First-principles data

Compound & Symmetry & Theory & Remark & Bare in-plane plasma frequency ω$_p$,ab [eV] & ħω_p,c [eV] \\
\hline
InAgSb & No. 129 & PBEsol & doubtful & 7.060 & 6.416 \\